Simulation summary

[MACE-MPA-0 (machine-learned potential)] NiRu4Co5 in P3m1: unit-cell volume (Z = 1) = 122.9 Å³, volume per atom = 12.29 Å³
[r2SCAN] PtIrLa2 in P-3m1: volume of the unit cell (4 atoms) = 103.5 Å³
[PBE+D3(BJ)] SiS2 in P6222: conventional cell volume = 236.5 Å³, number of atoms in the cell = 9
[r2SCAN+SOC] TaAu3 in I4/mmm: cell volume (8 atoms) = 137.1 Å³
[r2SCAN] Ti3VC4 in Pm-3m: volume of the unit cell (Z = 1) = 78.32 Å³, volume per atom = 9.790 Å³
[PET-OMAD-S (machine-learned potential)] In4Sb3N in P-43m: conventional cell volume (Z = 1) = 229.4 Å³
[r2SCAN] Nb2TaZrHfN5 in Imm2: conventional cell volume = 223.0 Å³, number of atoms in the cell = 20
[LDA] diantimony tritelluride (Sb2Te3) in C2/m: unit cell volume (10 atoms) = 319.1 Å³
[r2SCAN] Ag2NiMg5 in Pbam: volume of the unit cell = 285.3 Å³, number of formula units Z = 2, volume per atom = 17.83 Å³
[PBEsol] iron disilicide (FeSi2) in P6/mmm (remark: doubtful): conventional cell volume (3 atoms) = 35.52 Å³
[r2SCAN+rVV10] Nb2SrRbO6 in P4/mmm: cell volume V (Z = 1) = 130.5 Å³
[MACE-MPA-0 (machine-learned potential)] RuZr6S in P-1: unit cell volume (8 atoms) = 167.8 Å³
[r2SCAN+U] NiGd2O4 in I4/mmm: unit cell volume = 171.9 Å³, number of formula units Z = 2
[Stillinger-Weber (force field)] hexagonal cadmium(II) telluride: unit-cell volume (Z = 2) = 136.0 Å³, volume per atom = 33.99 Å³
[PET-OMat-S (machine-learned potential)] GaAgZr in P6_3/mmc: volume of the unit cell (6 atoms) = 111.4 Å³, volume per atom = 18.56 Å³
[r2SCAN] In2RhNi in P4/mmm: conventional cell volume = 63.28 Å³, number of formula units Z = 1